We ran r2SCAN+rVV10 on MnIn2Se2S2 [C2] and found that its average volume per atom is 26.1 Å³/atom.
When Ga2Al4AsP5 [P3m1] is calculated with r²SCAN, the average volume per atom is 20.8 Å³/atom.
When Cd6TiO8 [Fm-3m] (at 4 GPa) is calculated with PET-MAD-S 1.6 (machine-learned potential), the average volume per atom is 13.0 Å³/atom.
When K3NaNi2O4 [C2/m] is calculated with r2SCAN+U, the average volume per atom is 18.3 Å³/atom.
We ran PBEsol on CsKSb2STe2Se [P1] and found that its average volume per atom is 37.6 Å³/atom.
When Rh4PtSi2 [R-3m] is calculated with r²SCAN, the average volume per atom is 14.3 Å³/atom.
When La2NiC4 [Ibam] is calculated with r²SCAN, the average volume per atom is 15.3 Å³/atom.
When Rb3TcO4 [I-42m] (-2% uniaxial strain along [100]) is calculated with HSE06, the average volume per atom is 21.6 Å³/atom.